We ran RPBE on the (100) tetragonal Zn2SnSiAs4 surface (I-4) (remark: relaxed again to a volume 8% larger than its try's) and found that its DFT-RPBE adsorption energy E_ads of O is -0.36 eV, its CO adsorption energy (RPBE) is -0.16 eV and its difference in adsorption energy (O minus CO) calculated with the RPBE functional is -0.20 eV.
We ran r2SCAN+rVV10 on monoclinic Tl3La2CeTe6 (C2/m) and found that its me* at 3° from a is 11 m₀, its electron effective mass along the b axis is 12 m₀ and its electron effective mass me* at 3° from the (001) normal is 33 m₀.
We ran DFT (PBEsol) on Pt2Ge (I4/mmm) (on the lattice of Pt2Si) and found that its (ρλ)_ab is 17.81 10⁻¹⁶ Ω m² and its ρλ product along [001] is 6.316 10⁻¹⁶ Ω m².
We ran r2SCAN+rVV10 on trigonal CeHICl (P-3m1) and found that its average Bader volume of Ce is 19.6 Å³, its average Bader volume of H is 8.4 Å³, its average Bader volume of I is 42.3 Å³ and its average Bader volume of Cl is 31.0 Å³.
When trigonal Y2O2Se (P-3m1) is calculated with HSE06 hybrid DFT, the a-axis lattice thermal conductivity at room temperature (BTE, HSE06) is 14.75 W/mK, the κL along b at room temperature (BTE, HSE06) is 14.75 W/mK, the lattice thermal cond. κ_latt ∥ c (T = 300 K, HSE06, Boltzmann eq.) is 12.86 W/mK, the mean free path above which phonons carry half of the heat at room temperature (Boltzmann transport, HSE06) is 36.8 nm, the directionally averaged lattice thermal conductivity κL of the isotopically pure crystal at room temperature from the HSE06 phonon BTE is 14.71 W/mK and the 4ph share of heat-carrying phonon scattering at room temperature in HSE06 is 5.12 %.
When rhombohedral Ge3Te4 (R-3m) is calculated with rVV10, the V/N is 29.2 Å³ per atom.
When PbGeS2 (Pmc21) is calculated with r2SCAN+rVV10, the V/N is 23.2 Å³ per atom.
We ran r2SCAN meta-GGA on tetragonal Sr2BeGe2O7 (P-42_1m) and found that its elastic stiffness constant C11 is 173 GPa, its elastic stiffness constant C12 is 77.8 GPa, its elastic stiffness constant C13 is 58.8 GPa, its elastic stiffness constant C33 is 172 GPa, its elastic stiffness constant C44 is 42.5 GPa and its elastic stiffness constant C66 is 67.6 GPa.
We ran r2SCAN meta-GGA on tetragonal La3Hf2N6 (I4/mmm) and found that its total spin moment (SOC included) is 1.00 μB per formula unit.
When tetragonal K3NpO2F5 (I4_1/a) is calculated with r2SCAN+U, the Np atomic magnetic moment μ(Np) is 0.80 μ_B and the O atomic magnetic moment μ(O) is -0.04 μ_B.
When monoclinic Fr3ScS3 (C2/m) is calculated with r2SCAN+rVV10, the V/N is 38.5 Å³ per atom.
We ran HSE06 + SOC on free holes in monoclinic Na2TiO3 (C2/c) and found that its S (300 K, doping 1e+18 cm⁻³) is 622 μV K⁻¹, its S (300 K, doping 1e+19 cm⁻³) is 426 μV K⁻¹, its S (300 K, doping 1e+20 cm⁻³) is 243 μV K⁻¹ and its S (300 K, doping 1e+21 cm⁻³) is 129 μV K⁻¹.
When V6Rh12Zn (R-3) is calculated with r2SCAN meta-GGA, the principal EFG component Vzz at the V site is 1.00 ×10²¹ V/m², the vanadium electric field gradient (EFG) asymmetry parameter is 0.67, the unsigned quadrupole coupling constant (QCC) of V is 1.26 MHz, the highest NQR transition frequency for V is 0.256 MHz, the principal EFG component Vzz at the Zn site is 0.86 ×10²¹ V/m² and the zinc electric field gradient (EFG) asymmetry parameter is 0.00.
When Ca2ScIr7P3 (Cm) is calculated with r2SCAN meta-GGA, the product of resistivity and electron mean free path along the least favourable axis is 40.8 ×10⁻¹⁶ Ω m².
When tetragonal Cs2AgCl7 (I4/mmm) is calculated with r2SCAN + SOC, the valence-band spin-splitting energy is 0.00 meV, the valence-band spin-splitting coefficient α is 0.00 eV Å, the spin splitting ΔCB is 0.00 meV and the spin-splitting parameter α of the conduction band is 0.00 eV Å.
We ran r2SCAN meta-GGA on CaMgIn5 (P4/mmm) and found that its partial DOS of Ca 3d states at EF per eV and Ca atom is 0.30, its partial DOS of In 5s states at EF per eV and In atom is 0.10 and its partial DOS of In 5p states at EF per eV and In atom is 0.33.